| Formula | Symmetry | Method | Remark | Result |
|---|---|---|---|---|
| UIrGe2 | Immm | LDA (VWN) | other calculations of this phase find no net moment | total magnetic moment per formula unit 1.80 μB |
| UPdIn | P-62m | DFT (PBEsol) | other calculations of this phase find no net moment | total magnetic moment per formula unit 2.30 μB |
| MoReS4 | P-6m2 | DFT (PBE) | - | magnetic moment 0.48 μB/formula unit |
| ZrN | R-3m | r2SCAN+rVV10 | - | total spin moment 0.00 μB/formula unit |
| TlCe4S8 | C2/m | r2SCAN+rVV10 | - | total spin moment 1.00 μB/formula unit |
| LiCuTe | F-43m | r2SCAN+rVV10 | - | net moment 0.00 μB/formula unit |
| TiTaCo8Cu2 | R3m | r2SCAN meta-GGA | doubtful; another spin order may be lower | net moment per formula unit 10.32 μB |
| Fe2Sb2O7 | C2/m | PBEsol+U | not the ground state | magnetic moment per formula unit 8.03 μB |
| V2CuSb3 | P-4m2 | r2SCAN meta-GGA | - | magnetic moment 2.11 μB per formula unit |
| CrSb3Se4S4 | C2/m | vdW-DF-C09 | another spin order may be lower | total magnetic moment 1.79 μB per formula unit |
| Ti4MnCo3 | P4/mmm | r2SCAN meta-GGA | - | net magnetic moment 2.05 μB/formula unit |
| 15R-ZnS | R3m | r2SCAN meta-GGA | - | total magnetic moment per formula unit 0.00 Bohr magnetons |
| BaFe2P4 | I4/mmm | r2SCAN meta-GGA | - | total magnetic moment per formula unit 0.00 Bohr magnetons |
| LiPtAs | P2_13 | r2SCAN meta-GGA | - | total spin moment 0.00 μB/formula unit |
| CoFe | R-3m | DFT-LDA | - | total magnetic moment per formula unit 4.62 μB |
| MnFe5Ga4 | P4/mmm | PBEsol+SOC | another spin order may be lower | total magnetic moment per formula unit 4.33 μB |
| In2TeO6 | P312 | r2SCAN+rVV10 | - | net moment 0.00 μB/formula unit |
| double perovskite Ba2LaIrO6 | R-3 | r2SCAN meta-GGA | - | total magnetic moment 2.0 μB per formula unit |
| Ca3Ag3Mg4F17 | Pmc21 | r2SCAN+rVV10 | - | net moment 0.00 μB/formula unit |
| Sr2Ge | P4_2/mnm | DFT (PBE) | - | magnetic moment per formula unit 0.00 μB |
| Sc3TiTa | Pnma | r2SCAN meta-GGA | - | magnetic moment 0.00 μB/formula unit |
| TaNi7 | Fm-3m | OFR2 | another spin order may be lower | total magnetic moment 1.80 μB per formula unit |
| Be3OF4 | Ima2 | r2SCAN meta-GGA | - | magnetic moment per formula unit 0.00 μB |
| V2FeSi | Ama2 | r2SCAN meta-GGA | - | total magnetic moment 0.00 μB per formula unit |
| Li4Lu5Po6Te4 | P-3m1 | r2SCAN+rVV10 | - | net moment per formula unit 0.00 μB |
| Li3Mg2Cu3Ge2Si | Imm2 | r2SCAN+rVV10 | - | total spin moment per formula unit 0.00 μB |
| MgGa2TiO6 | R-3 | r2SCAN meta-GGA | - | total magnetic moment per formula unit 0.00 μB |
| Ti2Rh5Ga | Pbam | r2SCAN meta-GGA | - | magnetic moment 0.00 μB per formula unit |
| NiSnO3 | R3c | DFT (PBEsol) | not the ground state | net moment 2.00 μB/formula unit |
| Y3InO6 | Ia-3 | r2SCAN meta-GGA | - | total magnetic moment per formula unit 0.00 Bohr magnetons |
| LiLuOF2 | Cmcm | r2SCAN meta-GGA | - | magnetic moment 0.00 μB/formula unit |
| Ca2GaGeN | P2_1/m | r2SCAN+rVV10 | - | total magnetic moment 0.00 μB per formula unit |